1. α-plumbous oxide, p-type transport: HSE06 + spin-orbit coupling absolute Seebeck coefficient S(T = 600 K) at doping level N = 1e+18 cm⁻³ 678 μV/K, absolute Seebeck coefficient S(T = 600 K) at doping level N = 1e+19 cm⁻³ 479 μV/K, absolute Seebeck coefficient S(T = 600 K) at doping level N = 1e+20 cm⁻³ 281 μV/K, absolute Seebeck coefficient S(T = 600 K) at doping level N = 1e+21 cm⁻³ 93 μV/K